Mn3Pd3Pt2 [Cmmm] / r²SCAN / Mn 3d partial density of states at the Fermi level per eV per Mn atom 0.18 / Pd 4d partial density of states at the Fermi level per eV per Pd atom 0.33 / Pt 5d partial density of states at the Fermi level per eV per Pt atom 0.43